Computed values

r2SCAN predicts that TiReB (No. 189) has a cell volume of 107.8 Å³ and a number of atoms in the cell of 9. PET-MAD-S 1.6 (machine-learned potential) predicts that CdZnS2 (P3m1) has a conventional cell volume of 89.50 Å³ and a number of formula units Z of 1. PBEsol gives Cs3RbCl4 (Cmmm) a volume of the conventional unit cell of 632.8 Å³ and a number of formula units Z of 2. PBEsol gives Mg₃Zn₅O₈ (No. 6) a unit cell volume of 200.0 Å³ and a number of formula units Z of 1. r2SCAN+SOC gives HfTa3CN3 (P3m1) a cell volume (Z = 1) of 87.38 Å³. LDA gives TlSe (No. 140) a unit cell volume of 417.3 Å³ and a number of formula units Z of 8. r2SCAN predicts that WB₆ (No. 47) has a unit cell volume of 56.63 Å³, a number of atoms in the cell of 7 and a volume per atom of 8.090 Å³. vdW-DF3-opt1 predicts that VW₂ (No. 12) has a volume of the conventional unit cell (Z = 4) of 178.3 Å³. r2SCAN predicts that Ca₃LaBiTe₃ (No. 123) has a unit-cell volume (Z = 1) of 271.4 Å³. r2SCAN gives Cu₂Sn₂PBi₃ (No. 5) a cell volume V of 460.9 Å³ and a number of formula units Z of 2. r2SCAN predicts that Rb₄Pb₂Hf₃O₇ (No. 2) has a volume of the conventional unit cell (64 atoms) of 1622 Å³. SevenNet-l3i5 (machine-learned potential) predicts that ScGa₂Al₂N₅ (No. 160) has a unit cell volume (hexagonal axes) of 357.2 Å³, a number of atoms in the cell of 30 and a volume per atom of 11.91 Å³. r2SCAN gives Li₄Rh₈Sn₃ (No. 221) a unit cell volume of 221.2 Å³ and a number of atoms in the cell of 15. PBEsol gives TaCo₂Ga (No. 139) a unit cell volume of 101.6 Å³ and a number of formula units Z of 2. PBEsol predicts that Na₄SnPb₃Br₁₂ (No. 87) has a unit cell volume (40 atoms) of 1427 Å³ and a volume per atom of 35.68 Å³. PBEsol predicts that CuSiPS (No. 160) has a unit cell volume (hexagonal axes, 12 atoms) of 209.1 Å³. SCAN predicts that PbO (No. 221) has a unit-cell volume (Z = 1) of 31.91 Å³. CHGNet 0.3.0 (machine-learned potential) gives FeCo₇ (No. 225) a volume of the conventional unit cell (Z = 4) of 349.4 Å³. r2SCAN+rVV10 predicts that VNiSb₂ (No. 164) has a unit-cell volume (Z = 1) of 75.52 Å³. r2SCAN predicts that SnSi₂Ge₃ (No. 156) has a conventional cell volume of 141.9 Å³ and a number of atoms in the cell of 6. PET-OMAD-S+D3(BJ) (machine-learned potential) predicts that LiZrRhPb (No. 216) has a unit cell volume of 261.5 Å³ and a number of atoms in the cell of 16. SevenNet-0 (machine-learned potential) gives δ-NiIn a unit cell volume (2 atoms) of 31.17 Å³. r2SCAN gives SrCaPb₂S₄ (No. 99) a unit-cell volume of 209.1 Å³, a number of formula units Z of 1 and a volume per atom of 26.14 Å³. PET-MAD-S 1.6 (machine-learned potential) predicts that MgBe₂H₆ (No. 21) has a unit-cell volume (Z = 2) of 199.1 Å³ and a volume per atom of 11.06 Å³. r2SCAN gives HfNi2N (P21/c) a conventional cell volume (Z = 12) of 542.9 Å³ and a volume per atom of 11.31 Å³. PBEsol predicts that GeSi₂ (No. 10) has a volume of the unit cell of 250.3 Å³ and a number of atoms in the cell of 12. r2SCAN predicts that Be₇B₂C₃ (No. 160) has a unit cell volume (hexagonal axes) of 243.4 Å³ and a number of formula units Z of 3. r2SCAN-L predicts that GaO (No. 44) has a unit cell volume of 123.7 Å³ and a number of formula units Z of 4. PET-OMat-S (machine-learned potential) gives Nb₂RuAl₃ (No. 194) a volume of the conventional unit cell (12 atoms) of 188.7 Å³. r2SCAN gives La₃PdGa₃ (No. 12) a unit cell volume (28 atoms) of 724.4 Å³ and a volume per atom of 25.87 Å³. r2SCAN predicts that Pt2Al (P63/mmc) has a volume of the unit cell (6 atoms) of 88.44 Å³. optB88-vdW gives ScIr₂In (No. 225) a unit cell volume (16 atoms) of 269.5 Å³.